First-principles data

Compound, Symmetry, Functional, Result
Sr4PdIr2O9, P1, r²SCAN, volume of the unit cell 665.8 Å³; number of formula units Z 3
MgNi6Ga8, R-3, PBEsol, volume of the conventional unit cell (hexagonal axes) 617.8 Å³; number of atoms in the cell 45